DFT results

chalcopyrite GaAgS2 by r²SCAN+D3(BJ) -> conventional cell volume (16 atoms) 338.7 Å³, volume per atom 21.17 Å³
HfMoO4 in Pc by GGA-PBEsol -> unit-cell volume (12 atoms) 129.0 Å³, volume per atom 10.75 Å³
Zn2Ag5Sr2 in P4/mmm by r²SCAN -> unit cell volume 198.3 Å³, number of formula units Z 1
Cu2MoMg in P4/mmm by GGA-PBEsol -> unit cell volume (4 atoms) 55.63 Å³
PbSr5Te6 in P-31m by GAM -> volume of the conventional unit cell (12 atoms) 482.7 Å³, volume per atom 40.23 Å³
BaAuNaTeSe in P2 by GGA-PBEsol -> unit-cell volume 317.3 Å³, number of atoms in the cell 10
Bi3Cu4Sr4Sb in Imm2 by PET-OMat-S (machine-learned potential) -> conventional cell volume 666.3 Å³, number of atoms in the cell 24
Te3Se in Im-3m by r²SCAN -> cell volume V 237.1 Å³, number of formula units Z 2
KF in P63/mmc by r²SCAN+rVV10 -> conventional cell volume 147.3 Å³, number of atoms in the cell 8
Mo5Li4O10 in C2/m by r²SCAN+U -> unit cell volume 408.1 Å³, number of atoms in the cell 38
SnMgAs2 in Ima2 by PET-OMat-S (machine-learned potential) (remark: doubtful: it relaxed to a cell whose proportions differ from the given one's by over 8%) -> unit-cell volume (16 atoms) 373.2 Å³
Sn4CdSe5 in I4/m by PET-MAD-S 1.6 (machine-learned potential) -> unit cell volume 532.1 Å³, number of atoms in the cell 20